CdAg2GeS3Te [Pm, #6] by PET-OMAD-S (machine-learned potential) → cell volume V 388.4 Å³, number of atoms in the cell 16
RbTh2P3 (rubidium thorium phosphide) [P-3m1, #164] by HSEsol → cell volume V 173.0 Å³, number of atoms in the cell 6, volume per atom 28.84 Å³
Mg-Ti-Rh-Tl compound MgTiRhTl [F-43m, #216] by PET-OMAD-S+D3(BJ) (machine-learned potential) → cell volume V 257.3 Å³, number of atoms in the cell 16
SnCs4GeI12 [R-3m, #166] by r2SCAN → cell volume V (hexagonal axes) 2435 Å³, number of atoms in the cell 54
Sn-Cu compound Sn2Cu [I4/mcm, #140] by r2SCAN+SOC → cell volume V (12 atoms) 249.8 Å³
PbB2Te4 [I422, #97] by PBEsol → cell volume V (14 atoms) 368.1 Å³
LaBaON [P2_1/c, #14] by PBE → cell volume V 373.1 Å³, number of formula units Z 4, volume per atom 23.32 Å³
In4B3N2As5 [R3m, #160] by PET-OMat-S (machine-learned potential) → cell volume V (hexagonal axes) 756.2 Å³, number of atoms in the cell 42, volume per atom 18.00 Å³
CaAlF6 [Fm-3m] by r2SCAN-L → cell volume V (32 atoms) 524.0 Å³
Sc2Ba2AsP [Imma, #74] by PBEsol → cell volume V 747.4 Å³, number of formula units Z 4
MgAg2SnS4 (magnesium silver tin sulfide) [I-42m, #121] by PET-OMAD-S (machine-learned potential) → cell volume V 371.4 Å³, number of atoms in the cell 16, volume per atom 23.21 Å³
B2O2S [P2_1/m, #11] by r2SCAN+rVV10 → cell volume V 286.2 Å³, number of formula units Z 4
marcasite-type RuAs2 [Pnnm] by PET-MAD-S 1.6 (machine-learned potential) → cell volume V (Z = 2) 101.5 Å³
HgCu2SiSe2Te2 [C2, #5] by PET-MAD-S 1.6 (machine-learned potential) → cell volume V 406.3 Å³, number of formula units Z 2, volume per atom 25.40 Å³
NaCu3HfS4 (sodium copper hafnium sulfide) [P-43m, #215] by r2SCAN → cell volume V 188.1 Å³, number of atoms in the cell 9
ScWCu2C (scandium tungsten copper carbide) [P4/nmm, #129] by r2SCAN → cell volume V (80 atoms) 1027 Å³
Sc3AlN4 (scandium aluminum nitride) [Amm2, #38] by HISS → cell volume V 219.0 Å³, number of formula units Z 2, volume per atom 13.69 Å³
SrAg2Si2 (strontium silver silicide) [I4/mmm, #139] by PET-MAD-S 1.6 (machine-learned potential) → cell volume V (Z = 2) 202.3 Å³, volume per atom 20.23 Å³
monoclinic Ga2Se3 by PET-MAD-S 1.6+D3(BJ) (machine-learned potential) → cell volume V (20 atoms) 491.4 Å³, volume per atom 24.57 Å³
Rb2AgCoCl6 (rubidium silver cobalt chloride) [P-3m1, #164] by PBEsol → cell volume V (Z = 1) 264.4 Å³
Ga2AlN3 (gallium aluminum nitride) [P6_3mc, #186] by PET-OMat-S (machine-learned potential) → cell volume V (12 atoms) 136.5 Å³
Y2NiN2 (yttrium nickel nitride) [I4/mmm, #139] by r2SCAN → cell volume V (Z = 2) 142.7 Å³
Al2NP [P3m1, #156] by PET-MAD-S 1.6 (machine-learned potential) → cell volume V 59.58 Å³, number of formula units Z 1
CaVNiAs2 (calcium vanadium nickel arsenide) [I-4m2, #119] by r2SCAN → cell volume V 183.8 Å³, number of formula units Z 2